DFT results

formula  space group  system  experimental value  theory  result
Na2CuP  Cmcm  temperature: 300  -  Boltzmann equation in PET-MAD, on a structure that the potential relaxed and DFT didn't  mean lattice thermal conductivity at 300 K by the Boltzmann equation in a learned potential 2.93 W/(m K); lattice thermal conductivity in its best direction at 300 K by the Boltzmann equation in a learned potential 3.87 W/(m K); lattice thermal conductivity in its worst direction at 300 K by the Boltzmann equation in a learned potential 2.45 W/(m K); ratio of the best direction's lattice thermal conductivity to the worst's at 300 K by the Boltzmann equation in a learned potential 1.58; mean lattice thermal conductivity with one isotope of each element at 300 K by the Boltzmann equation in a learned potential 2.94 W/(m K); mean width of the phonons, as a share of their frequency, at 300 K by the Boltzmann equation in a learned potential 2.5 %
calcium gallium sulfide (CaGa<sub>2</sub>S<sub>4</sub>)  Cccm, no. 66  temperature: 300  -  Boltzmann equation in PET-MAD, on a structure that the potential relaxed and DFT didn't  mean lattice thermal conductivity at 300 K by the Boltzmann equation in a learned potential 2.54 W/(m K); lattice thermal conductivity in its best direction at 300 K by the Boltzmann equation in a learned potential 4.10 W/(m K); lattice thermal conductivity in its worst direction at 300 K by the Boltzmann equation in a learned potential 1.71 W/(m K); ratio of the best direction's lattice thermal conductivity to the worst's at 300 K by the Boltzmann equation in a learned potential 2.40; mean lattice thermal conductivity with one isotope of each element at 300 K by the Boltzmann equation in a learned potential 2.56 W/(m K); mean width of the phonons, as a share of their frequency, at 300 K by the Boltzmann equation in a learned potential 2.7 %
GaAl<sub>2</sub>N<sub>3</sub>  P3m1, no. 156  temperature: 300  -  Boltzmann equation in PET-MAD (on a structure that the potential relaxed and DFT didn't)  mean lattice thermal conductivity at 300 K by the Boltzmann equation in a learned potential 117.8 W/(m K); lattice thermal conductivity in its best direction at 300 K by the Boltzmann equation in a learned potential 145.4 W/(m K); lattice thermal conductivity in its worst direction at 300 K by the Boltzmann equation in a learned potential 62.6 W/(m K); ratio of the best direction's lattice thermal conductivity to the worst's at 300 K by the Boltzmann equation in a learned potential 2.32; mean lattice thermal conductivity with one isotope of each element at 300 K by the Boltzmann equation in a learned potential 123.7 W/(m K); mean width of the phonons, as a share of their frequency, at 300 K by the Boltzmann equation in a learned potential 0.3 %
La<sub>4</sub>O<sub>4</sub>TeS  P4/mmm, no. 123  temperature: 300  -  Boltzmann equation in PET-MAD, on a structure that the potential relaxed and DFT didn't  mean lattice thermal conductivity at 300 K by the Boltzmann equation in a learned potential 5.70 W/(m K); lattice thermal conductivity in its best direction at 300 K by the Boltzmann equation in a learned potential 7.62 W/(m K); lattice thermal conductivity in its worst direction at 300 K by the Boltzmann equation in a learned potential 1.86 W/(m K); ratio of the best direction's lattice thermal conductivity to the worst's at 300 K by the Boltzmann equation in a learned potential 4.08; mean lattice thermal conductivity with one isotope of each element at 300 K by the Boltzmann equation in a learned potential 5.75 W/(m K); mean width of the phonons, as a share of their frequency, at 300 K by the Boltzmann equation in a learned potential 2.2 %
hexagonal ErInO<sub>3</sub>  -  temperature: 300  -  Boltzmann equation in PET-OMat, on a structure that the potential relaxed and DFT didn't  mean lattice thermal conductivity at 300 K by the Boltzmann equation in a learned potential 7.55 W/(m K); lattice thermal conductivity in its best direction at 300 K by the Boltzmann equation in a learned potential 9.25 W/(m K); lattice thermal conductivity in its worst direction at 300 K by the Boltzmann equation in a learned potential 6.70 W/(m K); ratio of the best direction's lattice thermal conductivity to the worst's at 300 K by the Boltzmann equation in a learned potential 1.38; mean lattice thermal conductivity with one isotope of each element at 300 K by the Boltzmann equation in a learned potential 7.62 W/(m K); mean width of the phonons, as a share of their frequency, at 300 K by the Boltzmann equation in a learned potential 2.3 %
dirubidium sulfide (Rb<sub>2</sub>S)  Fm-3m, no. 225  temperature: 300  -  Boltzmann equation in PET-MAD, on a structure that the potential relaxed and DFT didn't  mean lattice thermal conductivity at 300 K by the Boltzmann equation in a learned potential 2.90 W/(m K); lattice thermal conductivity in its best direction at 300 K by the Boltzmann equation in a learned potential 2.90 W/(m K); lattice thermal conductivity in its worst direction at 300 K by the Boltzmann equation in a learned potential 2.90 W/(m K); ratio of the best direction's lattice thermal conductivity to the worst's at 300 K by the Boltzmann equation in a learned potential 1.00; mean lattice thermal conductivity with one isotope of each element at 300 K by the Boltzmann equation in a learned potential 2.91 W/(m K); mean width of the phonons, as a share of their frequency, at 300 K by the Boltzmann equation in a learned potential 4.9 %
KP<sub>2</sub>N<sub>3</sub>F<sub>2</sub>  Fdd2, no. 43  temperature: 300  -  Boltzmann equation in PET-MAD, on a structure that the potential relaxed and DFT didn't  mean lattice thermal conductivity at 300 K by the Boltzmann equation in a learned potential 2.13 W/(m K); lattice thermal conductivity in its best direction at 300 K by the Boltzmann equation in a learned potential 2.83 W/(m K); lattice thermal conductivity in its worst direction at 300 K by the Boltzmann equation in a learned potential 1.46 W/(m K); ratio of the best direction's lattice thermal conductivity to the worst's at 300 K by the Boltzmann equation in a learned potential 1.94; mean lattice thermal conductivity with one isotope of each element at 300 K by the Boltzmann equation in a learned potential 2.13 W/(m K); mean width of the phonons, as a share of their frequency, at 300 K by the Boltzmann equation in a learned potential 2.9 %
AlRhB2O6  R-3  temperature: 300  -  Boltzmann equation in PET-MAD, on a structure that the potential relaxed and DFT didn't  mean lattice thermal conductivity at 300 K by the Boltzmann equation in a learned potential 40.05 W/(m K); lattice thermal conductivity in its best direction at 300 K by the Boltzmann equation in a learned potential 44.17 W/(m K); lattice thermal conductivity in its worst direction at 300 K by the Boltzmann equation in a learned potential 31.81 W/(m K); ratio of the best direction's lattice thermal conductivity to the worst's at 300 K by the Boltzmann equation in a learned potential 1.39; mean lattice thermal conductivity with one isotope of each element at 300 K by the Boltzmann equation in a learned potential 40.35 W/(m K); mean width of the phonons, as a share of their frequency, at 300 K by the Boltzmann equation in a learned potential 0.6 %
cadmium monouranate (CdUO<sub>4</sub>)  Cmmm, no. 65  temperature: 300  -  Boltzmann equation in PET-OMat, on a structure that the potential relaxed and DFT didn't  mean lattice thermal conductivity at 300 K by the Boltzmann equation in a learned potential 7.53 W/(m K); lattice thermal conductivity in its best direction at 300 K by the Boltzmann equation in a learned potential 11.64 W/(m K); lattice thermal conductivity in its worst direction at 300 K by the Boltzmann equation in a learned potential 4.11 W/(m K); ratio of the best direction's lattice thermal conductivity to the worst's at 300 K by the Boltzmann equation in a learned potential 2.83; mean lattice thermal conductivity with one isotope of each element at 300 K by the Boltzmann equation in a learned potential 7.56 W/(m K); mean width of the phonons, as a share of their frequency, at 300 K by the Boltzmann equation in a learned potential 2.9 %
La<sub>2</sub>CeO<sub>5</sub>  Imm2, no. 44  temperature: 300  -  Boltzmann equation in PET-OMat, on a structure that the potential relaxed and DFT didn't  mean lattice thermal conductivity at 300 K by the Boltzmann equation in a learned potential 3.40 W/(m K); lattice thermal conductivity in its best direction at 300 K by the Boltzmann equation in a learned potential 3.66 W/(m K); lattice thermal conductivity in its worst direction at 300 K by the Boltzmann equation in a learned potential 2.90 W/(m K); ratio of the best direction's lattice thermal conductivity to the worst's at 300 K by the Boltzmann equation in a learned potential 1.27; mean lattice thermal conductivity with one isotope of each element at 300 K by the Boltzmann equation in a learned potential 3.40 W/(m K); mean width of the phonons, as a share of their frequency, at 300 K by the Boltzmann equation in a learned potential 3.6 %
Sn2O3  Cmcm  temperature: 300  -  Boltzmann equation in PET-MAD, on a structure that the potential relaxed and DFT didn't  mean lattice thermal conductivity at 300 K by the Boltzmann equation in a learned potential 8.61 W/(m K); lattice thermal conductivity in its best direction at 300 K by the Boltzmann equation in a learned potential 15.36 W/(m K); lattice thermal conductivity in its worst direction at 300 K by the Boltzmann equation in a learned potential 2.10 W/(m K); ratio of the best direction's lattice thermal conductivity to the worst's at 300 K by the Boltzmann equation in a learned potential 7.32; mean lattice thermal conductivity with one isotope of each element at 300 K by the Boltzmann equation in a learned potential 8.73 W/(m K); mean width of the phonons, as a share of their frequency, at 300 K by the Boltzmann equation in a learned potential 3.1 %
TiRuTe  F-43m, no. 216  temperature: 300  -  Boltzmann equation in PET-MAD, on a structure that the potential relaxed and DFT didn't  mean lattice thermal conductivity at 300 K by the Boltzmann equation in a learned potential 18.60 W/(m K); lattice thermal conductivity in its best direction at 300 K by the Boltzmann equation in a learned potential 18.60 W/(m K); lattice thermal conductivity in its worst direction at 300 K by the Boltzmann equation in a learned potential 18.6 W/(m K); ratio of the best direction's lattice thermal conductivity to the worst's at 300 K by the Boltzmann equation in a learned potential 1.00; mean lattice thermal conductivity with one isotope of each element at 300 K by the Boltzmann equation in a learned potential 19.78 W/(m K); mean width of the phonons, as a share of their frequency, at 300 K by the Boltzmann equation in a learned potential 0.3 %
CuRhO<sub>2</sub>  R-3m, no. 166  temperature: 300  -  Boltzmann equation in PET-MAD (on a structure that the potential relaxed and DFT didn't)  mean lattice thermal conductivity at 300 K by the Boltzmann equation in a learned potential 54.00 W/(m K); lattice thermal conductivity in its best direction at 300 K by the Boltzmann equation in a learned potential 54.80 W/(m K); lattice thermal conductivity in its worst direction at 300 K by the Boltzmann equation in a learned potential 53.6 W/(m K); ratio of the best direction's lattice thermal conductivity to the worst's at 300 K by the Boltzmann equation in a learned potential 1.02; mean lattice thermal conductivity with one isotope of each element at 300 K by the Boltzmann equation in a learned potential 55.60 W/(m K); mean width of the phonons, as a share of their frequency, at 300 K by the Boltzmann equation in a learned potential 3.2 %
Li<sub>2</sub>NiF<sub>6</sub>  P312, no. 149  temperature: 300  -  Boltzmann equation in PET-MAD (on a structure that the potential relaxed and DFT didn't)  mean lattice thermal conductivity at 300 K by the Boltzmann equation in a learned potential 2.60 W/(m K); lattice thermal conductivity in its best direction at 300 K by the Boltzmann equation in a learned potential 2.90 W/(m K); lattice thermal conductivity in its worst direction at 300 K by the Boltzmann equation in a learned potential 1.90 W/(m K); ratio of the best direction's lattice thermal conductivity to the worst's at 300 K by the Boltzmann equation in a learned potential 1.48; mean lattice thermal conductivity with one isotope of each element at 300 K by the Boltzmann equation in a learned potential 2.60 W/(m K); mean width of the phonons, as a share of their frequency, at 300 K by the Boltzmann equation in a learned potential 6.2 %
Mg<sub>2</sub>ZnF<sub>6</sub>  P321, no. 150  temperature: 300  -  Boltzmann equation in PET-MAD, on a structure that the potential relaxed and DFT didn't  mean lattice thermal conductivity at 300 K by the Boltzmann equation in a learned potential 5.25 W/(m K); lattice thermal conductivity in its best direction at 300 K by the Boltzmann equation in a learned potential 5.27 W/(m K); lattice thermal conductivity in its worst direction at 300 K by the Boltzmann equation in a learned potential 5.19 W/(m K); ratio of the best direction's lattice thermal conductivity to the worst's at 300 K by the Boltzmann equation in a learned potential 1.02; mean lattice thermal conductivity with one isotope of each element at 300 K by the Boltzmann equation in a learned potential 5.32 W/(m K); mean width of the phonons, as a share of their frequency, at 300 K by the Boltzmann equation in a learned potential 1.8 %
CdI2-type hafnium(IV) selenide  -  temperature: 300  -  Boltzmann equation in PET-OMAD (on a structure that the potential relaxed and DFT didn't)  mean lattice thermal conductivity at 300 K by the Boltzmann equation in a learned potential 5.30 W/(m K); lattice thermal conductivity in its best direction at 300 K by the Boltzmann equation in a learned potential 7.60 W/(m K); lattice thermal conductivity in its worst direction at 300 K by the Boltzmann equation in a learned potential 0.80 W/(m K); ratio of the best direction's lattice thermal conductivity to the worst's at 300 K by the Boltzmann equation in a learned potential 9.43; mean lattice thermal conductivity with one isotope of each element at 300 K by the Boltzmann equation in a learned potential 5.40 W/(m K); mean width of the phonons, as a share of their frequency, at 300 K by the Boltzmann equation in a learned potential 3.4 %
Li8TiO6  P63cm  temperature: 300  -  Boltzmann equation in PET-MAD, on a structure that the potential relaxed and DFT didn't  mean lattice thermal conductivity at 300 K by the Boltzmann equation in a learned potential 5.77 W/(m K); mean lattice thermal conductivity with one isotope of each element at 300 K by the Boltzmann equation in a learned potential 5.92 W/(m K); mean width of the phonons, as a share of their frequency, at 300 K by the Boltzmann equation in a learned potential 3.0 %; share of the lattice thermal conductivity that is tunnelling between modes at 300 K by the Boltzmann equation in a learned potential 12 %; share of the heat-carrying phonons' scattering that is by four-phonon collisions at 300 K by the Boltzmann equation in a learned potential 10 %; free path beyond which half of the heat is carried at 300 K by the Boltzmann equation in a learned potential 25.9 nm
SrTeS3  P21/c  temperature: 300  -  Boltzmann equation in PET-MAD, on a structure that the potential relaxed and DFT didn't  mean lattice thermal conductivity at 300 K by the Boltzmann equation in a learned potential 0.88 W/(m K); lattice thermal conductivity in its best direction at 300 K by the Boltzmann equation in a learned potential 0.99 W/(m K); lattice thermal conductivity in its worst direction at 300 K by the Boltzmann equation in a learned potential 0.81 W/(m K); ratio of the best direction's lattice thermal conductivity to the worst's at 300 K by the Boltzmann equation in a learned potential 1.22; mean lattice thermal conductivity with one isotope of each element at 300 K by the Boltzmann equation in a learned potential 0.88 W/(m K); mean width of the phonons, as a share of their frequency, at 300 K by the Boltzmann equation in a learned potential 3.9 %
strontium cerium oxide (SrCeO<sub>3</sub>)  Pnma, no. 62  temperature: 300  -  Boltzmann equation in PET-OMat, on a structure that the potential relaxed and DFT didn't  mean lattice thermal conductivity at 300 K by the Boltzmann equation in a learned potential 2.06 W/(m K); lattice thermal conductivity in its best direction at 300 K by the Boltzmann equation in a learned potential 2.32 W/(m K); lattice thermal conductivity in its worst direction at 300 K by the Boltzmann equation in a learned potential 1.74 W/(m K); ratio of the best direction's lattice thermal conductivity to the worst's at 300 K by the Boltzmann equation in a learned potential 1.33; mean lattice thermal conductivity with one isotope of each element at 300 K by the Boltzmann equation in a learned potential 2.06 W/(m K); mean width of the phonons, as a share of their frequency, at 300 K by the Boltzmann equation in a learned potential 5.4 %
dolomite CaMg(CO3)2  R-3  temperature: 300  thermal conductivity 5.5 W/(m K) (dolomite, polycrystal, 298 K, average over crystal orientations)  Boltzmann equation in PET-MAD, on a structure that the potential relaxed and DFT didn't  mean lattice thermal conductivity at 300 K by the Boltzmann equation in a learned potential 6.75 W/(m K); lattice thermal conductivity in its best direction at 300 K by the Boltzmann equation in a learned potential 7.06 W/(m K); lattice thermal conductivity in its worst direction at 300 K by the Boltzmann equation in a learned potential 6.12 W/(m K); ratio of the best direction's lattice thermal conductivity to the worst's at 300 K by the Boltzmann equation in a learned potential 1.15; mean lattice thermal conductivity with one isotope of each element at 300 K by the Boltzmann equation in a learned potential 6.80 W/(m K); mean width of the phonons, as a share of their frequency, at 300 K by the Boltzmann equation in a learned potential 2.0 %
MgScBO4  P21/m  temperature: 300  -  Boltzmann equation in PET-MAD, on a structure that the potential relaxed and DFT didn't  mean lattice thermal conductivity at 300 K by the Boltzmann equation in a learned potential 5.62 W/(m K); lattice thermal conductivity in its best direction at 300 K by the Boltzmann equation in a learned potential 6.65 W/(m K); lattice thermal conductivity in its worst direction at 300 K by the Boltzmann equation in a learned potential 3.59 W/(m K); ratio of the best direction's lattice thermal conductivity to the worst's at 300 K by the Boltzmann equation in a learned potential 1.85; mean lattice thermal conductivity with one isotope of each element at 300 K by the Boltzmann equation in a learned potential 5.71 W/(m K); mean width of the phonons, as a share of their frequency, at 300 K by the Boltzmann equation in a learned potential 2.6 %
NaRhO<sub>2</sub>  R-3m, no. 166  temperature: 300  -  Boltzmann equation in PET-MAD, on a structure that the potential relaxed and DFT didn't  mean lattice thermal conductivity at 300 K by the Boltzmann equation in a learned potential 37.43 W/(m K); lattice thermal conductivity in its best direction at 300 K by the Boltzmann equation in a learned potential 51.01 W/(m K); lattice thermal conductivity in its worst direction at 300 K by the Boltzmann equation in a learned potential 10.27 W/(m K); ratio of the best direction's lattice thermal conductivity to the worst's at 300 K by the Boltzmann equation in a learned potential 4.96; mean lattice thermal conductivity with one isotope of each element at 300 K by the Boltzmann equation in a learned potential 37.45 W/(m K); mean width of the phonons, as a share of their frequency, at 300 K by the Boltzmann equation in a learned potential 1.2 %
KBa4Bi3O  I4/mcm  temperature: 300  -  Boltzmann equation in PET-MAD, on a structure that the potential relaxed and DFT didn't  mean lattice thermal conductivity at 300 K by the Boltzmann equation in a learned potential 1.14 W/(m K); lattice thermal conductivity in its best direction at 300 K by the Boltzmann equation in a learned potential 1.17 W/(m K); lattice thermal conductivity in its worst direction at 300 K by the Boltzmann equation in a learned potential 1.12 W/(m K); ratio of the best direction's lattice thermal conductivity to the worst's at 300 K by the Boltzmann equation in a learned potential 1.04; mean lattice thermal conductivity with one isotope of each element at 300 K by the Boltzmann equation in a learned potential 1.17 W/(m K); mean width of the phonons, as a share of their frequency, at 300 K by the Boltzmann equation in a learned potential 2.1 %
Zn2Mo3O8  R3m  temperature: 300  -  Boltzmann equation in PET-MAD, on a structure that the potential relaxed and DFT didn't  mean lattice thermal conductivity at 300 K by the Boltzmann equation in a learned potential 13.21 W/(m K); lattice thermal conductivity in its best direction at 300 K by the Boltzmann equation in a learned potential 16.60 W/(m K); lattice thermal conductivity in its worst direction at 300 K by the Boltzmann equation in a learned potential 6.42 W/(m K); ratio of the best direction's lattice thermal conductivity to the worst's at 300 K by the Boltzmann equation in a learned potential 2.59; mean lattice thermal conductivity with one isotope of each element at 300 K by the Boltzmann equation in a learned potential 13.54 W/(m K); mean width of the phonons, as a share of their frequency, at 300 K by the Boltzmann equation in a learned potential 1.1 %